Calculated properties

Crystal; Space group; Theory; Result
Zr3NbTe8; R-3m, No. 166; r2SCAN+rVV10; "Nb–Te nearest-neighbor distance 2.84 angstrom; Zr–Te nearest-neighbor distance 2.89 angstrom"
Y8AsP4S3; R-3m, No. 166; DFT-r2SCAN; "single-crystal elastic constant C11 172 GPa; single-crystal elastic constant C12 44.4 GPa; single-crystal elastic constant C13 58.8 GPa; single-crystal elastic constant C33 154 GPa; single-crystal elastic constant C44 77.5 GPa; single-crystal elastic constant C14 -20.6 GPa"
FeNiIr6; P4/mmm, No. 123; DFT-r2SCAN; "mean Fe Bader volume 8.9 Å³; mean Ni Bader volume 9.4 Å³; mean Ir Bader volume 15.1 Å³"
RbNa3Ca4Br12; Im-3; DFT-HSE06; computed E_g 5.7 eV